Computed values

Ga<sub>2</sub>GeMgN<sub>4</sub> [No. 25]
functional: HISS
conventional cell volume (8 atoms): 91.01 Å³

Co-Ni-Ga compound CoNi<sub>2</sub>Ga [No. 123]
functional: DFT (PBEsol)
unit-cell volume (Z = 1): 44.03 Å³

Nb-Co-Ir compound NbCo<sub>2</sub>Ir [No. 225]
functional: r2SCAN meta-GGA
volume of the conventional unit cell: 218.6 Å³
number of formula units Z: 4
volume per atom: 13.66 Å³

Mn-Fe compound MnFe<sub>3</sub> [No. 65]
functional: DFT (PBEsol)
unit cell volume: 86.05 Å³
number of atoms in the cell: 8
volume per atom: 10.76 Å³

ClN<sub>3</sub>Sr [No. 11]
functional: PET-MAD-S 1.6+D3(BJ) (machine-learned potential)
cell volume: 167.1 Å³
number of atoms in the cell: 10

chalcopyrite CdP<sub>2</sub>Si
functional: DFT (PBEsol)
cell volume V (16 atoms): 334.5 Å³
volume per atom: 20.91 Å³

Br<sub>6</sub>Cs<sub>2</sub>LiSb [No. 38]
functional: DFT (PBE)
unit cell volume (20 atoms): 758.8 Å³
volume per atom: 37.94 Å³

Sr-Pt compound SrPt<sub>2</sub> [No. 227]
functional: DFT (PBEsol)
cell volume V (Z = 8): 466.7 Å³
volume per atom: 19.44 Å³

YNbN<sub>2</sub> (yttrium niobium nitride) [No. 194]
functional: HISS
unit cell volume: 95.21 Å³
number of formula units Z: 2

vacancy-ordered double perovskite Cs<sub>2</sub>I<sub>6</sub>Te
functional: r2SCAN meta-GGA
volume of the unit cell: 1687 Å³
number of formula units Z: 4

zinc-blende AlP [No. 216]
functional: r2SCAN meta-GGA
volume of the conventional unit cell: 163.9 Å³
number of atoms in the cell: 8

Pd<sub>15</sub>SnB<sub>8</sub> (palladium tin boride) [No. 8]
functional: r2SCAN meta-GGA
unit cell volume (48 atoms): 625.4 Å³
volume per atom: 13.03 Å³